Pm-3m LaZn(100) on R-3m BaTiF6(10-10) / r2SCAN+rVV10 (remark: this method failed a lab check: work of separation) / interface separation energy: 1.12 J/m^2
Nb0.33Al0.29Ti0.2Ge0.18O2.02 glass / r2SCAN+rVV10 (remark: a learned potential made the glass; this method failed its lab check; its conductivities tend to be low) / thermal conductivity at 100 K from Allen-Feldman theory: 0.437 W/(m K) / thermal conductivity at 150 K from Allen-Feldman theory: 0.617 W/(m K) / thermal conductivity at 200 K from Allen-Feldman theory: 0.747 W/(m K) / thermal conductivity at 250 K from Allen-Feldman theory: 0.842 W/(m K) / thermal conductivity at 400 K from Allen-Feldman theory: 1.00 W/(m K) / thermal conductivity at 500 K from Allen-Feldman theory: 1.06 W/(m K)
Zr2AsP (space group R3m) / r²SCAN / E_f: -1.45 eV per atom
NaCdAs (space group Pbca), (102) surface / r²SCAN / surface energy σ: 0.45 J/m^2
F1 Fe1 O4 S1 (space group C2/c, No. 15) / r2SCAN+U and HSE06 / position of the strongest infrared absorption band: 1104 cm-1 / integrated IR intensity (strongest peak): 1905 km/mol / summed IR intensity ΣI_IR: 6760 km/mol / maximum polar-mode LO frequency ωLO: 1266 cm-1
Al1 In1 N2 (space group P3m1, No. 156) / PBEsol+D3(BJ) / calculated Eg (direct): 0.932 eV; vs experiment: Al0.5In0.5N (alloy, wurtzite, P63mc): optical gap = 2.56 eV (film, sputtered on sapphire, degenerate n-type 10^20-10^21 cm-3, Burstein-Moss shifted)
Cl6 Cs2 In1 Mn1 (space group R-3m, No. 166) / r2SCAN+U+rVV10 / energy above the ground-state hull: 53 meV per atom / density: 3.66 g cm⁻³
Ir2 Mg1 Rh1 Sc4 (space group R-3m, No. 166) / r²SCAN / single-crystal elastic constant C11: 212 GPa / single-crystal elastic constant C12: 98.7 GPa / single-crystal elastic constant C13: 88.5 GPa / single-crystal elastic constant C33: 213 GPa / single-crystal elastic constant C44: 61.5 GPa / single-crystal elastic constant C14: -4.7 GPa